DFT results

Q: What does PET-OMAD-S (machine-learned potential) give for tetragonal GaAl$_2$As$_2$Sb (I$\bar{4}$m2)?
A: The formation energy is -0.26 eV atom⁻¹.

Q: What does r²SCAN give for Cu2In2TeS3 (C2)?
A: The formation energy is -0.54 eV atom⁻¹.

Q: What does r²SCAN+rVV10 give for Ag2ZnGeTe2Se2 (P1)?
A: The formation energy is -0.27 eV atom⁻¹.

Task: estimate the optB88-vdW result for tetragonal CaYSe$_2$ (P4/mmm).
Answer: formation energy -2.09 eV atom⁻¹

Q: What does HSE give for monoclinic ordered Ga$_{0.125}$Al$_{0.875}$N (Cm)?
A: The formation energy is -1.39 eV atom⁻¹.

Q: What does r²SCAN+U give for Cs3FeO4 (Imm2)?
A: The formation energy is -1.47 eV atom⁻¹.

Q: What does GGA-PBEsol give for monoclinic SrLa$_2$TiO$_6$ (C2/m)?
A: The formation energy is -3.29 eV atom⁻¹.

Task: estimate the r²SCAN+rVV10 result for orthorhombic niobium(V) fluoride (Pnma).
Answer: formation energy -3.33 eV atom⁻¹
In the lab, NbF5 (C2/m) shows a formation enthalpy of -1813.8 kJ/mol, or -3.1331 eV/atom (298 K).